formula  symmetry  system  functional  lattice thermal conductivity [W/(m K)]  isotopically pure lattice thermal conductivity [W/(m K)]  lattice thermal conductivity in 100 nm grains [W/(m K)]  lattice thermal diffusivity [mm²/s]  isochoric heat capacity [MJ/(m³ K)]  heat capacity weighted anharmonic linewidth percent of frequency
CoCr2Se4  C2/m  at 600 K  r2SCAN meta-GGA  1.7  1.7  1.5  0.79  2.15  4.5
Cu2HgSnTeSe3  Cm  at 300 K  r2SCAN+rVV10  1.7  1.7  1.0  1.1  1.56  4.3